Compound, Symmetry, System, Theory, Remark, Result
BeZn3Te4, No. 121, valence-band holes, HSE06 + SOC, -, absolute Seebeck coefficient S(T = 300 K) at doping level N = 1e+18 cm⁻³ 448 uV/K; absolute Seebeck coefficient S(T = 300 K) at doping level N = 1e+19 cm⁻³ 256 uV/K; absolute Seebeck coefficient S(T = 300 K) at doping level N = 1e+20 cm⁻³ 97 uV/K; absolute Seebeck coefficient S(T = 300 K) at doping level N = 1e+21 cm⁻³ 28 uV/K
InBa, No. 63, valence-band holes, r²SCAN + SOC, "The undoped crystal's own electrons and holes change the coefficient by 10 μV/K or more up to 10²¹ per cm³ at 300 K, up to 10²¹ at 600 K and up to 10²¹ at 900 K, and the second set's often at heavier doping and lower temperature too. Those values, of which some even have their sign reversed, hang on the overlap, and on giving electrons and holes the same relaxation time. r2SCAN can close a real gap. HSE06 gives these bands no gap", absolute Seebeck coefficient S(T = 300 K) at doping level N = 1e+18 cm⁻³ 6 uV/K; absolute Seebeck coefficient S(T = 300 K) at doping level N = 1e+19 cm⁻³ 6 uV/K; absolute Seebeck coefficient S(T = 300 K) at doping level N = 1e+20 cm⁻³ 7 uV/K; absolute Seebeck coefficient S(T = 300 K) at doping level N = 1e+21 cm⁻³ -3 uV/K
ZnGeAs2, No. 115, valence-band holes, r²SCAN + SOC, "The undoped crystal's own electrons and holes change the coefficient by 10 μV/K or more up to 10²⁰ per cm³ at 300 K, up to 10²⁰ at 600 K and up to 10²⁰ at 900 K, and the second set's often at heavier doping and lower temperature too. Those values, of which some even have their sign reversed, hang on the overlap, and on giving electrons and holes the same relaxation time. r2SCAN can close a real gap", absolute Seebeck coefficient S(T = 300 K) at doping level N = 1e+18 cm⁻³ 1 uV/K; absolute Seebeck coefficient S(T = 300 K) at doping level N = 1e+19 cm⁻³ 6 uV/K; absolute Seebeck coefficient S(T = 300 K) at doping level N = 1e+20 cm⁻³ 38 uV/K; absolute Seebeck coefficient S(T = 300 K) at doping level N = 1e+21 cm⁻³ 36 uV/K
Sb4O5Cl2, No. 14, valence-band holes, HSE06 + SOC, -, absolute Seebeck coefficient S(T = 300 K) at doping level N = 1e+18 cm⁻³ 419 uV/K; absolute Seebeck coefficient S(T = 300 K) at doping level N = 1e+19 cm⁻³ 227 uV/K; absolute Seebeck coefficient S(T = 300 K) at doping level N = 1e+20 cm⁻³ 80 uV/K; absolute Seebeck coefficient S(T = 300 K) at doping level N = 1e+21 cm⁻³ 51 uV/K
YAgSe2, P-421m, electrons, HSE06 + SOC, -, absolute Seebeck coefficient S(T = 300 K) at doping level N = 1e+18 cm⁻³ -375 uV/K; absolute Seebeck coefficient S(T = 300 K) at doping level N = 1e+19 cm⁻³ -188 uV/K; absolute Seebeck coefficient S(T = 300 K) at doping level N = 1e+20 cm⁻³ -64 uV/K; absolute Seebeck coefficient S(T = 300 K) at doping level N = 1e+21 cm⁻³ -48 uV/K
CoP3, Im-3, electrons, HSE06 + SOC, -, absolute Seebeck coefficient S(T = 300 K) at doping level N = 1e+18 cm⁻³ -378 uV/K; absolute Seebeck coefficient S(T = 300 K) at doping level N = 1e+19 cm⁻³ -268 uV/K; absolute Seebeck coefficient S(T = 300 K) at doping level N = 1e+20 cm⁻³ -118 uV/K; absolute Seebeck coefficient S(T = 300 K) at doping level N = 1e+21 cm⁻³ -72 uV/K
YPO4, No. 14, valence-band holes, HSE06 + SOC, "The holes are so heavy that they may hop rather than move in bands, which the calculation assumes", absolute Seebeck coefficient S(T = 300 K) at doping level N = 1e+18 cm⁻³ 733 uV/K; absolute Seebeck coefficient S(T = 300 K) at doping level N = 1e+19 cm⁻³ 535 uV/K; absolute Seebeck coefficient S(T = 300 K) at doping level N = 1e+20 cm⁻³ 337 uV/K; absolute Seebeck coefficient S(T = 300 K) at doping level N = 1e+21 cm⁻³ 141 uV/K
PdLa2S3, No. 15, valence-band holes, HSE06 + SOC, -, absolute Seebeck coefficient S(T = 300 K) at doping level N = 1e+18 cm⁻³ 572 uV/K; absolute Seebeck coefficient S(T = 300 K) at doping level N = 1e+19 cm⁻³ 375 uV/K; absolute Seebeck coefficient S(T = 300 K) at doping level N = 1e+20 cm⁻³ 187 uV/K; absolute Seebeck coefficient S(T = 300 K) at doping level N = 1e+21 cm⁻³ 38 uV/K
Y6MoO12, R-3, holes, HSE06 + SOC, -, absolute Seebeck coefficient S(T = 300 K) at doping level N = 1e+18 cm⁻³ 766 uV/K; absolute Seebeck coefficient S(T = 300 K) at doping level N = 1e+19 cm⁻³ 567 uV/K; absolute Seebeck coefficient S(T = 300 K) at doping level N = 1e+20 cm⁻³ 370 uV/K; absolute Seebeck coefficient S(T = 300 K) at doping level N = 1e+21 cm⁻³ 178 uV/K
WMg2O5, No. 63, conduction electrons, HSE06 + SOC, -, absolute Seebeck coefficient S(T = 300 K) at doping level N = 1e+18 cm⁻³ -547 uV/K; absolute Seebeck coefficient S(T = 300 K) at doping level N = 1e+19 cm⁻³ -350 uV/K; absolute Seebeck coefficient S(T = 300 K) at doping level N = 1e+20 cm⁻³ -167 uV/K; absolute Seebeck coefficient S(T = 300 K) at doping level N = 1e+21 cm⁻³ -48 uV/K
Bi2Ba4O, No. 11, valence-band holes, r²SCAN + SOC, "The undoped crystal's own electrons and holes change the coefficient by 10 μV/K or more up to 10¹⁸ per cm³ at 600 K and up to 10¹⁹ at 900 K, and the second set's often at heavier doping and lower temperature too. Those values hang on the gap, and on giving electrons and holes the same relaxation time. r2SCAN usually makes a gap too narrow. HSE06 gives these bands a gap of 0.61 eV", absolute Seebeck coefficient S(T = 300 K) at doping level N = 1e+18 cm⁻³ 432 uV/K; absolute Seebeck coefficient S(T = 300 K) at doping level N = 1e+19 cm⁻³ 243 uV/K; absolute Seebeck coefficient S(T = 300 K) at doping level N = 1e+20 cm⁻³ 97 uV/K
Bi6Sr4O19, No. 197, valence-band holes, r²SCAN + SOC, "The undoped crystal's own electrons and holes change the coefficient by 10 μV/K or more up to 10¹⁹ per cm³ at 600 K and up to 10²⁰ at 900 K, and the second set's often at heavier doping and lower temperature too. Those values, of which some even have their sign reversed, hang on the gap, and on giving electrons and holes the same relaxation time. r2SCAN usually makes a gap too narrow. HSE06 gives these bands a gap of 1.57 eV; The holes are so heavy that they may hop rather than move in bands, which the calculation assumes", absolute Seebeck coefficient S(T = 300 K) at doping level N = 1e+18 cm⁻³ 815 uV/K; absolute Seebeck coefficient S(T = 300 K) at doping level N = 1e+19 cm⁻³ 616 uV/K; absolute Seebeck coefficient S(T = 300 K) at doping level N = 1e+20 cm⁻³ 417 uV/K; absolute Seebeck coefficient S(T = 300 K) at doping level N = 1e+21 cm⁻³ 213 uV/K
I-Cu2WS4, I-42m, holes, HSE06 + SOC, -, absolute Seebeck coefficient S(T = 300 K) at doping level N = 1e+18 cm⁻³ 567 uV/K; absolute Seebeck coefficient S(T = 300 K) at doping level N = 1e+19 cm⁻³ 371 uV/K; absolute Seebeck coefficient S(T = 300 K) at doping level N = 1e+20 cm⁻³ 192 uV/K; absolute Seebeck coefficient S(T = 300 K) at doping level N = 1e+21 cm⁻³ 81 uV/K
gamma-BeLi2SiO4, -, conduction electrons, r²SCAN + SOC, -, absolute Seebeck coefficient S(T = 300 K) at doping level N = 1e+18 cm⁻³ -422 uV/K; absolute Seebeck coefficient S(T = 300 K) at doping level N = 1e+19 cm⁻³ -229 uV/K; absolute Seebeck coefficient S(T = 300 K) at doping level N = 1e+20 cm⁻³ -78 uV/K
SnNS, No. 14, conduction electrons, HSE06 + SOC, -, absolute Seebeck coefficient S(T = 300 K) at doping level N = 1e+18 cm⁻³ -500 uV/K; absolute Seebeck coefficient S(T = 300 K) at doping level N = 1e+19 cm⁻³ -304 uV/K; absolute Seebeck coefficient S(T = 300 K) at doping level N = 1e+20 cm⁻³ -128 uV/K
CdMgSe2, No. 8, conduction electrons, HSE06 + SOC, -, absolute Seebeck coefficient S(T = 300 K) at doping level N = 1e+18 cm⁻³ -268 uV/K; absolute Seebeck coefficient S(T = 300 K) at doping level N = 1e+19 cm⁻³ -103 uV/K; absolute Seebeck coefficient S(T = 300 K) at doping level N = 1e+20 cm⁻³ -27 uV/K
MoLu2O6, No. 15, conduction electrons, HSE06 + SOC, "The electrons are so heavy that they may hop rather than move in bands, which the calculation assumes", absolute Seebeck coefficient S(T = 300 K) at doping level N = 1e+18 cm⁻³ -689 uV/K; absolute Seebeck coefficient S(T = 300 K) at doping level N = 1e+19 cm⁻³ -490 uV/K; absolute Seebeck coefficient S(T = 300 K) at doping level N = 1e+20 cm⁻³ -291 uV/K; absolute Seebeck coefficient S(T = 300 K) at doping level N = 1e+21 cm⁻³ -88 uV/K
AlZn2CuTe4, No. 121, valence-band holes, r²SCAN + SOC, -, absolute Seebeck coefficient S(T = 300 K) at doping level N = 1e+18 cm⁻³ 456 uV/K; absolute Seebeck coefficient S(T = 300 K) at doping level N = 1e+19 cm⁻³ 266 uV/K; absolute Seebeck coefficient S(T = 300 K) at doping level N = 1e+20 cm⁻³ 108 uV/K; absolute Seebeck coefficient S(T = 300 K) at doping level N = 1e+21 cm⁻³ 36 uV/K
Bi4Te3Se3, No. 160, valence-band holes, HSE06 + SOC, -, absolute Seebeck coefficient S(T = 300 K) at doping level N = 1e+18 cm⁻³ 288 uV/K; absolute Seebeck coefficient S(T = 300 K) at doping level N = 1e+19 cm⁻³ 259 uV/K; absolute Seebeck coefficient S(T = 300 K) at doping level N = 1e+20 cm⁻³ 104 uV/K
Cu2SrSiSe4, No. 23, valence-band holes, HSE06 + SOC, -, absolute Seebeck coefficient S(T = 300 K) at doping level N = 1e+18 cm⁻³ 378 uV/K; absolute Seebeck coefficient S(T = 300 K) at doping level N = 1e+19 cm⁻³ 190 uV/K; absolute Seebeck coefficient S(T = 300 K) at doping level N = 1e+20 cm⁻³ 59 uV/K
BaSr2AlO4F, I4/mcm, electrons, r²SCAN + SOC, -, absolute Seebeck coefficient S(T = 300 K) at doping level N = 1e+18 cm⁻³ -572 uV/K; absolute Seebeck coefficient S(T = 300 K) at doping level N = 1e+19 cm⁻³ -375 uV/K; absolute Seebeck coefficient S(T = 300 K) at doping level N = 1e+20 cm⁻³ -188 uV/K; absolute Seebeck coefficient S(T = 300 K) at doping level N = 1e+21 cm⁻³ -61 uV/K
Nb13CuO33, No. 12, conduction electrons, r²SCAN + SOC, "The undoped crystal's own electrons and holes change the coefficient by 10 μV/K or more up to 10¹⁸ per cm³ at 900 K, and the second set's often at heavier doping and lower temperature too. Those values hang on the gap, and on giving electrons and holes the same relaxation time. r2SCAN usually makes a gap too narrow. HSE06 gives these bands a gap of 1.95 eV", absolute Seebeck coefficient S(T = 300 K) at doping level N = 1e+18 cm⁻³ -520 uV/K; absolute Seebeck coefficient S(T = 300 K) at doping level N = 1e+19 cm⁻³ -321 uV/K; absolute Seebeck coefficient S(T = 300 K) at doping level N = 1e+20 cm⁻³ -121 uV/K; absolute Seebeck coefficient S(T = 300 K) at doping level N = 1e+21 cm⁻³ -26 uV/K
Al2BaO4, No. 40, valence-band holes, r²SCAN + SOC, -, absolute Seebeck coefficient S(T = 300 K) at doping level N = 1e+18 cm⁻³ 595 uV/K; absolute Seebeck coefficient S(T = 300 K) at doping level N = 1e+19 cm⁻³ 397 uV/K; absolute Seebeck coefficient S(T = 300 K) at doping level N = 1e+20 cm⁻³ 210 uV/K; absolute Seebeck coefficient S(T = 300 K) at doping level N = 1e+21 cm⁻³ 88 uV/K
Ag2CaBaP2, No. 164, conduction electrons, HSE06 + SOC, -, absolute Seebeck coefficient S(T = 300 K) at doping level N = 1e+18 cm⁻³ -538 uV/K; absolute Seebeck coefficient S(T = 300 K) at doping level N = 1e+19 cm⁻³ -342 uV/K; absolute Seebeck coefficient S(T = 300 K) at doping level N = 1e+20 cm⁻³ -162 uV/K; absolute Seebeck coefficient S(T = 300 K) at doping level N = 1e+21 cm⁻³ -55 uV/K